Simulation summary

## intermetallic Hf3CoRu2 (space group P4/mmm)
DFT-r2SCAN results
ε″ (interband, 3 eV): 19
ε″ (interband, 5 eV): 14

## intermetallic HfNi9Al2 (space group P4/mmm)
DFT-r2SCAN results
ε″ (interband, 0.5 eV): 34
ε″ (interband, 0.75 eV): 43
ε″ (interband, 1 eV): 42
ε″ (interband, 1.25 eV): 50
ε″ (interband, 1.5 eV): 48
ε″ (interband, 2 eV): 29

## intermetallic Ba4AuGa (space group P4/mmm)
r2SCAN+rVV10 results
ε″ (interband, 0.5 eV): 33
ε″ (interband, 0.75 eV): 31
ε″ (interband, 1 eV): 28
ε″ (interband, 1.25 eV): 22
ε″ (interband, 1.5 eV): 15
ε″ (interband, 2 eV): 9.8

## nickel palladium sulfide Ni2PdS4 (space group Fd-3m)
DFT-r2SCAN results
ε″ (interband, 0.5 eV): 50
ε″ (interband, 0.75 eV): 37
ε″ (interband, 1 eV): 37
ε″ (interband, 1.25 eV): 31
ε″ (interband, 1.5 eV): 28
ε″ (interband, 2 eV): 18

## magnesium platinum germanide Mg3Pt2Ge3 (space group Cmcm)
DFT-r2SCAN results
ε″ (interband, 3 eV): 15
ε″ (interband, 5 eV): 7.3

## zirconium tantalum carbide Zr3TaC4 (space group Cmmm)
DFT-r2SCAN results
ε″ (interband, 3 eV): 12
ε″ (interband, 5 eV): 11

## scandium nickel germanide ScNi6Ge4 (space group P-6m2)
DFT-r2SCAN results
ε″ (interband, 0.5 eV): 60
ε″ (interband, 0.75 eV): 47
ε″ (interband, 1 eV): 27
ε″ (interband, 1.25 eV): 26
ε″ (interband, 1.5 eV): 23
ε″ (interband, 2 eV): 21

## intermetallic LaCu4 (space group I4/mmm)
DFT-r2SCAN results
ε″ (interband, 3 eV): 11
ε″ (interband, 5 eV): 5.1

## intermetallic HfPt2Zn (space group I4/mmm)
DFT-r2SCAN results
ε″ (interband, 3 eV): 17
ε″ (interband, 5 eV): 11

## intermetallic Rh2VSn (space group I4/mmm)
DFT-r2SCAN results
ε″ (interband, 3 eV): 23
ε″ (interband, 5 eV): 9.0

## titanium aluminum silicide Ti2AlSi2 (space group P4/mbm)
DFT-r2SCAN results
ε″ (interband, 0.5 eV): 41
ε″ (interband, 0.75 eV): 28
ε″ (interband, 1 eV): 20
ε″ (interband, 1.25 eV): 17
ε″ (interband, 1.5 eV): 17
ε″ (interband, 2 eV): 26

## AgGa5Al6 (space group C2/m)
DFT-r2SCAN results
ε″ (interband, 0.5 eV): 247
ε″ (interband, 0.75 eV): 133
ε″ (interband, 1 eV): 86
ε″ (interband, 1.25 eV): 61
ε″ (interband, 1.5 eV): 44
ε″ (interband, 2 eV): 22

## MgPdAu (space group P63/mmc)
DFT-r2SCAN results
ε″ (interband, 0.5 eV): 49
ε″ (interband, 0.75 eV): 23
ε″ (interband, 1 eV): 15
ε″ (interband, 1.25 eV): 13
ε″ (interband, 1.5 eV): 10
ε″ (interband, 2 eV): 12

## copper palladium telluride CuPd2Te4 (space group C2/m)
DFT-r2SCAN results
ε″ (interband, 3 eV): 5.1
ε″ (interband, 5 eV): 5.9

## intermetallic BaMg5Al2 (space group Immm)
DFT-r2SCAN results
ε″ (interband, 3 eV): 11
ε″ (interband, 5 eV): 1.9

## Sc2Ir5GeSi2 (space group P4/mbm)
DFT-r2SCAN results
ε″ (interband, 3 eV): 17
ε″ (interband, 5 eV): 13